Computed values

Within r²SCAN, ordered PdGa₀.₇₅Al₀.₂₅ (R3, rhombohedral) is found to have a real part of the dielectric function at 633 nm of 4.6 and an Im(ε) at 633 nm of 23.
Sc₂RhZn intermetallic (Pmma, orthorhombic) was studied in r²SCAN, where its real part of the dielectric function at 633 nm equals -3.8 and its Im(ε) at 633 nm equals 12.
TiTaMo₂ intermetallic (Fm3̄m, cubic) was studied in r²SCAN, where its real part of the dielectric function at 633 nm equals -1.8 and its Im(ε) at 633 nm equals 16.
Within r²SCAN, the yttrium palladium silicide YPd₅Si₂ (Immm, orthorhombic) is found to have a real part of the dielectric function at 633 nm of -6.5 and an Im(ε) at 633 nm of 20.
Within r²SCAN, Zr₃Cu intermetallic (P4/mmm, tetragonal) is found to have a real part of the dielectric function at 633 nm of -9.1 and an Im(ε) at 633 nm of 22.
Within r²SCAN, Ba3PdIn3Sn2 (P-62m) is found to have a real part of the dielectric function at 633 nm of -3.7 and an Im(ε) at 633 nm of 17.
Within r²SCAN, Sc₆GaTe₃S₂ (C2/m, monoclinic) is found to have a real part of the dielectric function at 633 nm of 0.73 and an Im(ε) at 633 nm of 11.
Within r2SCAN+rVV10, K₂Sc₂Sb₂S (I4/mmm, tetragonal) is found to have a real part of the dielectric function at 633 nm of 8.8 and an Im(ε) at 633 nm of 6.3.